Computed values

* (20-1)-oriented Bi₂MgO₄ surface in No. 12, terminated by Bi over O, from the bulk band edges: HSE06 surface ionization energy 5.76 eV